First-principles data

crystal  space group  system  functional  theoretical surface bandgap E<sub>g</sub> [eV]
monoclinic WO2  P21/c  (011) surface, ending in O over O and W4O4  r²SCAN+U  0.55